Q: What does HSE06 give for PbCd6S7 (R3m)?
A: The cell volume (hexagonal axes) is 1124 Å³ and the number of formula units Z is 3.

Q: What does rVV10 give for Sn1 Te2 (I4/mmm)?
A: The unit cell volume is 400.2 Å³ and the number of atoms in the cell is 12.

Task: estimate the r2SCANh result for Cl2 Nb1 S2 (C2/m).
Answer: unit-cell volume (20 atoms) 460.2 Å³

Task: estimate the bond-order (force field) result for Cd5 Se1 Te4 (R3m).
Answer: unit cell volume (hexagonal axes) 979.8 Å³, number of atoms in the cell 30 and volume per atom 32.66 Å³